Calculated properties

Task: estimate the r2SCAN+rVV10 result for NaNi$_{3}$TlS$_{2}$ (R-3m).
Answer: magnetic moment per formula unit 0.00 μB

Task: estimate the r²SCAN result for CrGa$_{2}$ (P4/mmm).
Answer: total magnetic moment 0.00 μB per formula unit

Task: estimate the HSE06 result for Y$_{15}$Ag$_{16}$RhSe$_{32}$ (P1).
Answer: magnetic moment per formula unit 0.00 μB

Q: What does r²SCAN give for VPd$_{6}$Au$_{2}$ (P-62m)?
A: The magnetic moment is 0.00 μB/formula unit.